C20H36NiS8 (P-1) was studied in HSE06 hybrid DFT, where its calculated direct gap E_g^dir equals 0.85 eV and its calculated energy gap including spin-orbit interaction equals 0.70 eV. CsAgGa2Cl8 (P-3) was studied in HSE06 hybrid DFT, where its calculated direct gap E_g^dir equals 4.73 eV and its calculated energy gap including spin-orbit interaction equals 4.62 eV. Within HSE06 hybrid DFT, Cs3TmBi2Se6 (C2/m) (remark: 4f levels left out) is found to have a calculated direct gap E_g^dir of 2.37 eV. the sodium calcium gallium fluoride NaCa2GaF8 (Cmmm) was studied in HSE06 hybrid DFT, where its calculated direct gap E_g^dir equals 8.62 eV and its calculated energy gap including spin-orbit interaction equals 8.57 eV. the lanthanum gallium selenide LaGaSe2 (Pm) was studied in HSE06 hybrid DFT, where its calculated direct gap E_g^dir equals 1.74 eV. the rubidium sodium titanium oxide Rb3NaTiO4 (P2_1/c) was studied in HSE06 hybrid DFT, where its calculated direct gap E_g^dir equals 4.89 eV and its calculated energy gap including spin-orbit interaction equals 4.87 eV. Ba3GeN (C2/m) was studied in HSE06 hybrid DFT, where its calculated direct gap E_g^dir equals 0.63 eV and its calculated energy gap including spin-orbit interaction equals 0.40 eV. Within HSE06 hybrid DFT, GeNb2Se4 (P2_1/c) is found to have a calculated direct gap E_g^dir of 0.34 eV, a calculated energy gap including spin-orbit interaction of 0.22 eV and a calculated minimum direct band gap with spin-orbit coupling of 0.33 eV. the lanthanum bismuth oxide LaBi5O9 (Cm) was studied in HSE06 hybrid DFT, where its calculated direct gap E_g^dir equals 3.06 eV. Within HSE06 hybrid DFT, K4CdV5O15Cl (P4) is found to have a calculated direct gap E_g^dir of 3.58 eV and a calculated energy gap including spin-orbit interaction of 3.54 eV. CsAsTe2 (P2_1/c) was studied in HSE06 hybrid DFT, where its calculated direct gap E_g^dir equals 1.17 eV. Within r2SCAN meta-GGA, the strontium technetium fluoride SrTcF6 (R-3) is found to have a calculated direct gap E_g^dir of 4.22 eV.